compound	symmetry	system	functional	remark	DFT-HSE06 adsorption energy of atomic hydrogen [eV]
TiV4MoO9	P321	(01-12) surface	the study of adsorption in HSE06 (starting from r2SCAN's structures)	on one of two sides that nearly tie	-0.20
CuInSiS₄	I-4	(001) slab	the study of adsorption in HSE06 (starting from r2SCAN+rVV10's structures)	-	1.43